Task: estimate the r2SCAN result for GaInS3 (P6_1, hexagonal) (calculated at 300 K).
Answer: phonon frequency below which 50% of the heat is carried for a grain size of 100 nm 35 cm^-1 and phonon frequency below which 90% of the heat is carried for a grain size of 100 nm 82 cm^-1